At the PET-MAD, on structures that it relaxed and DFT didn't level, a (31-1) slab of Zr2Nb2C3 (space group C2/m) (remark: on (31−1), next to Nb and Zr) shows a MLIP energy of adjacent coadsorbed H2O fragments (MLIP-relaxed structures) of -2.30 eV.